formula, space group, system, theory, lowest optical phonon at the zone centre (negative if imaginary) [cm⁻¹]
Ge₄Sn₂SeTe₅, P3m1, -, MACE-MPA-0 (machine-learned potential), 24.48
Y5InN6, P2/m, +1.6% biaxial strain in the (010) plane, DFT-PBEsol, 71.00